Computed values

compound  space group  system  functional  remark  result
GaRuF6  R-3  at 300 K  DFT (r2SCAN)  -  a-axis phonon thermal conductivity κ_ph 12 W m-1 K-1; lattice thermal conductivity along [010] 12 W m-1 K-1; c-axis phonon thermal conductivity k_ph 16 W m-1 K-1
ordered SnS0.25Se0.75  R-3m  -3.6% uniaxial strain along [1-100], other dimensions held  DFT (r2SCAN)  -  lowest zone-centre optic mode frequency (negative when imaginary) -42.25 1/cm
ordered Ta0.5Nb0.5ZrSe3Te  P3m1  -  PET-OMAD-S (machine-learned potential)  doubtful: it includes the strain energy of another functional's geometry  formation energy from the elements -0.96 eV atom⁻¹
Ba2In4GaSn3  P-4m2  -  DFT (r2SCAN)  -  Bader volume averaged over Ba sites 30.5 Å³; Bader volume averaged over In sites 28.7 Å³; Bader volume averaged over Ga sites 27.5 Å³; Bader volume averaged over Sn sites 34.1 Å³
In0.625Al0.375P/Zn0.75Cd0.25Se on In0.25Ga0.75As(110)  -  -  HSE06+SOC  this method failed a lab check: barrier for electrons  conduction band offset (Zn0.75Cd0.25Se relative to In0.625Al0.375P) -0.476 eV
AsOF  Pna2_1  -  G0W0+BSE  -  E_b (lowest direct exciton) 1.433 eV; excitation energy of the lowest-lying bright excitonic state 5.259 eV; n(589 nm) with excitonic effects 1.768
CoVO4  Cmcm  at 300 K  r2SCAN+U  -  κ_ph 35 W m-1 K-1; lattice thermal conductivity κ_pure of isotopically pure material 35 W m-1 K-1; κ_L at 100 nm grain size 18 W m-1 K-1; thermal diffusivity of the lattice 13 mm²/s; volumetric heat capacity at constant volume 2.67 MJ/(m³ K); heat-capacity-weighted anharmonic linewidth (% of frequency) 0.70
Mn2CrIr2CuGa2  P-4m2  -  PBEsol+DMFT  -  largest screened d-shell local moment in the paramagnetic phase 3.297 μ_B; maximum equal-time d-shell moment 3.514 μ_B
In4BAs2PSb2  Cm  -2.4% biaxial strain in the (001) plane, other dimensions held  DFT (r2SCAN)  -  lowest zone-centre optic mode frequency (negative when imaginary) 27.83 1/cm
ordered RuAs0.5P1.5  Pm  -  r2SCAN shifted to the HSE06 gap  -  calculated absorption onset relative to the band gap 0.80 eV; direct absorption edge (α = 10 μm⁻¹) 2.08 eV; α_direct at λ = 589 nm 11 per μm; ideal PCE at 0.5 μm absorber thickness (direct transitions only) 11.9 %
TiPdAu3  Cm  (31-1)-oriented surface  DFT (r2SCAN)  -  surface energy σ 1.45 J/m2
ordered CdTe0.5Se0.5  P3m1  CB electrons  r2SCAN+SOC  The undoped crystal's own electrons and holes change the coefficient by 10 μV/K or more up to 10¹⁸ per cm³ at 900 K, and the second set's often at heavier doping and lower temperature too. Those values hang on the gap, and on giving electrons and holes the same relaxation time. r2SCAN usually makes a gap too narrow. HSE06 gives these bands a gap of 0.78 eV  S at carrier concentration 1e+18 cm⁻³ and T = 600 K -288 μV/K; S at carrier concentration 1e+19 cm⁻³ and T = 600 K -128 μV/K
Zn3HgSSeTe2  Cm  -  Stillinger-Weber (force field)  -  mean atomic volume 26.1 Å^3/atom
MgAl2SiO6  R3  -  hybrid DFT (HSE06)  -  volumetric mass density 3.924 g/cm3; average nearest-neighbor distance ⟨d_NN⟩ 1.823 Å; lattice parameter along the a axis 4.768 Å; unit-cell edge length c 13.05 Å; average Si-site bond length (6 nearest neighbors) 1.797 Å
Mg3O2Se  Immm  -  r2SCAN+D3(BJ)  -  CBM effective mass 0.27 m₀
ScZrMoO6  P4_2nm  -  r2SCAN+U  without LO-TO splitting  ω_max(Γ) 805 1/cm
IrSi/GaN(0001) interface  -  -  DFT (r2SCAN)  -  interfacial energy σ 1.21 J/m2
Si0.93Al0.07O1.793N0.114 glass  -  -  DFT (r2SCAN)  a learned potential made the glass  form. energy -2.770 eV atom⁻¹
ordered Hf0.5Zr0.5O2  Pc  pair made of H in an interstitial position and Al at the Zr position, an ordered alloy  hybrid DFT (HSE06)  -  metastable acceptor level (0/-1) above E_v 5.37 eV; metastable acceptor level (0/-1) below E_c 0.22 eV; metastable double acceptor level (-1/-2) above E_v 3.47 eV; metastable double acceptor level (-1/-2) below E_c 2.12 eV
NaTa3O8  Ibam  Ta-on-Na antisite defect, in the growth that favours it most  r2SCAN with HSE06 band edges  further charges may be stable  defect formation energy ΔH_D,q (q = +4, E_F = E_V) -12.27 eV; defect formation energy ΔH_D,q (q = +3, E_F = E_V) -8.77 eV
LiFeF6  R-3  -  DFT (LDA)  -  polycrystalline shear modulus in the Voigt-Reuss-Hill approximation 25.60 GPa; modulus of elasticity (Hill average) 64.03 GPa; elastic stiffness constant C11 71.71 GPa; elastic stiffness constant C12 19.40 GPa; elastic stiffness constant C13 30.57 GPa; elastic stiffness constant C33 85.07 GPa
GdScO2  R-3m  at 12 GPa  DFT (PBEsol)  without LO-TO splitting  ω_max(Γ) 679 1/cm
LiHfIrSi  F-43m  -  DFT (r2SCAN)  -  energy above hull (E_hull) 0.0 meV/atom; crystal binding energy relative to isolated atoms 5.80 eV atom⁻¹; volumetric mass density 11.59 g/cm3; energy of formation including the spin-orbit interaction -0.872 eV atom⁻¹
K3Nb3Si2O13  P-62c  -  DFT (r2SCAN)  -  valence-band hole effective mass within the ab plane 16 m₀; effective hole mass along the crystallographic c axis 1.7 m₀